Simulation summary

platinum(100)/TaRuSb(100) / r2SCAN+rVV10 / minimum atom–atom distance between film and substrate: 2.58 Å / interface dipole: 1.92 eV
Cmcm ZrSi2(010) on R-3m BaGeF6(10-10) / r2SCAN+rVV10 / minimum atom–atom distance between film and substrate: 2.51 Å
lead chloride (001)/silicon(111) / r2SCAN+rVV10 / minimum atom–atom distance between film and substrate: 2.17 Å
NbGa3(001)/boron carbide (010) / r2SCAN+rVV10 / minimum atom–atom distance between film and substrate: 2.02 Å